[vdW-DF] Hf2CN4 (P-3m1, trigonal): hole mass (harmonic mean over directions) = 1.326 m_e
[r2SCAN meta-GGA] Na3Ba3As2Bi (P-62m, hexagonal): hole mass (harmonic mean over directions) = 0.310 m_e
[GLLB-SC] ScGeBiTe4, sheet, biaxially strained in plane by +3%: hole mass (harmonic mean over directions) = 0.708 m_e
[PBEsol+D3(BJ)] Cd4Pb2Se3STe2 (C2): hole mass (harmonic mean over directions) = 0.735 m_e
[WC] GeN3Cl (P21/m, monoclinic) (remark: doubtful): hole mass (harmonic mean over directions) = 1.147 m_e
[r2SCAN meta-GGA] ScIn5N6 (P-4m2): hole mass (harmonic mean over directions) = 0.527 m_e
[GLLB-SC] tetragonal SrHfO3, -0.75% uniaxial deformation along [110] (remark: doubtful): hole mass (harmonic mean over directions) = 2.507 m_e
[mBEEF] ZrSi3C4 (R3m): hole mass (harmonic mean over directions) = 0.700 m_e
[DFT-LDA] GeBi2Te4 (R-3m): hole mass (harmonic mean over directions) = 0.053 m_e
[vdW-DF-cx] CSe2 (Pnma, orthorhombic): hole mass (harmonic mean over directions) = 1.320 m_e
[r2SCAN meta-GGA] SnSi4C5 (I-4): hole mass (harmonic mean over directions) = 0.466 m_e
[GGA-PBEsol] Mg3ZnS2SeTe (Pm): hole mass (harmonic mean over directions) = 0.387 m_e, shear modulus (Hill average) = 16.67 GPa, Young's modulus (Hill average) = 45.18 GPa, highest zone-centre vibration of the computed cell = 334.9 cm⁻¹, energy of mixing from Zn4S2SeTe and Mg4S2SeTe in the Pm structure = -18.95 meV/atom, Poisson's ratio (Hill average) = 0.355
[GGA-PBEsol] chalcopyrite MgSiN2 (I-42d, tetragonal), ε_biax = -2.4% in the (001) plane: hole mass (harmonic mean over directions) = 1.551 m_e, energy relative to the unstrained cell = 6.642 meV/atom, mean in-plane stress, positive in tension = -4.260 GPa
[r²SCAN+rVV10] SnSi3O6 (R-3, rhombohedral): hole mass (harmonic mean over directions) = 0.452 m_e, energy relative to the R3 order with 46% unlike pairs = 26.17 meV/atom
[GGA-PBEsol] Ba3Y4O9 (R3), +2% biaxial strain in the (10-10) plane, other dimensions held: hole mass (harmonic mean over directions) = 1.405 m_e, energy relative to the unstrained cell = 9.392 meV/atom, mean in-plane stress, positive in tension = 4.614 GPa
[HISS] Sr2ZrTiO6 (Fm-3m, cubic) (remark: doubtful): hole mass (harmonic mean over directions) = 1.143 m_e